At the r2SCAN meta-GGA level, Al4Si (R-3m) shows a cell volume (hexagonal axes) of 232.1 Å³ and a number of atoms in the cell of 15.

At the r2SCAN+rVV10 level, Hg2CdTe2S (Imm2) shows a cell volume of 375.2 Å³, a number of atoms in the cell of 12 and a volume per atom of 31.27 Å³.